Calculated properties

| Compound | Symmetry | Theory | Result |
|---|---|---|---|
| lithium zirconium fluoride (Li2ZrF6) | P-31m | PET-MAD-S 1.6 (machine-learned potential) | cell volume V 98.61 Å³; number of formula units Z 1 |
| aluminum tantalum oxide (AlTaO4) | Pc | DFT (PBE) | cell volume 120.2 Å³; number of atoms in the cell 12 |
| Fe3Al intermetallic | Fm-3m | AM05 | unit-cell volume 182.2 Å³; number of atoms in the cell 16 |
| AlGa3GeSb2Te | Cm | MACE-MPA-0 (machine-learned potential) | conventional cell volume 457.6 Å³; number of formula units Z 2 |
| HfCu4ZnAl2 | P4/mmm | r2SCAN+SOC | unit cell volume 110.6 Å³; number of atoms in the cell 8 |
| calcium silicide (CaSi2) | Fm-3m | DFT (PBEsol) | unit cell volume 275.8 Å³; number of formula units Z 4 |
| zirconium antimonide (ZrSb) | P213 | DFT (PBEsol) | volume of the unit cell (8 atoms) 176.9 Å³ |
| SiHfCN | Cm | DFT (PBE) | unit cell volume 178.6 Å³; number of formula units Z 4 |
| TaZr3CN3 | Pmm2 | MS1 | unit cell volume 94.84 Å³; number of formula units Z 1 |
| Ni2SSe | I-42d | DFT (r2SCAN) | volume of the unit cell 271.2 Å³; number of atoms in the cell 16 |
| In2S2Se2Zn | P1 | hybrid DFT (HSE06) | unit cell volume 183.0 Å³; number of atoms in the cell 7; volume per atom 26.14 Å³ |
| terbium iron chromium oxide (Tb4FeCr3O12) | P21/c | r2SCAN+rVV10 | unit cell volume (40 atoms) 438.4 Å³ |
| scandium niobium oxide (ScNbO4) | Cmmm | MACE-MPA-0+D3(BJ) (machine-learned potential) | volume of the unit cell 145.0 Å³; number of atoms in the cell 12 |
| cubic double perovskite Ba2CaMoO6 | - | SCAN | volume of the conventional unit cell (40 atoms) 589.5 Å³ |
| Ba4SnTeBr2 | P2/m | r2SCAN+rVV10 | unit cell volume 331.7 Å³; number of formula units Z 1; volume per atom 41.46 Å³ |
| sulvanite-type Cu3S4Ta | - | PET-OMAD-S+D3(BJ) (machine-learned potential) | unit-cell volume (8 atoms) 151.0 Å³; volume per atom 18.88 Å³ |